Calculated properties

Experiment gives MgSeO3·6H2O (R3) a standard entropy of 328.46 J/(mol K) for MgSeO3(H2O)6 (298.15 K, derived from Gibbs energy and enthalpy). Calculations on MgSeO$_3$·6H$_2$O (R3, No. 146) with r²SCAN+rVV10 yield a vibrational entropy (50 K) of 30 J/(mol K), a vibrational entropy (100 K) of 87 J/(mol K), a vibrational entropy (200 K) of 198 J/(mol K), a vibrational entropy (298 K) of 294 J/(mol K), a vibrational entropy (600 K) of 529 J/(mol K) and a vibrational entropy (1000 K) of 745 J/(mol K). With DFT (r2SCAN), we obtain for Ti$_3$NbC$_4$ (Cmmm, No. 65) an isochoric heat capacity (50 K) of 7.2 J/(mol K), an isochoric heat capacity (100 K) of 37.6 J/(mol K), an isochoric heat capacity (200 K) of 100.0 J/(mol K), an isochoric heat capacity (298 K) of 139.2 J/(mol K), an isochoric heat capacity (600 K) of 180.8 J/(mol K) and an isochoric heat capacity (1000 K) of 192.0 J/(mol K).